## Sr2MgH6 (space group No. 164), antisite magnesium on the strontium sublattice
r2SCAN with HSE06 band edges results
emission bandwidth at 300 K for hole capture by a center of charge -1: 0.76 eV